Simulation summary

Q: What does r2SCAN meta-GGA give for MgO₅Ti₂ in Cmcm?
A: The volume of the conventional unit cell (Z = 4) is 419.3 Å³.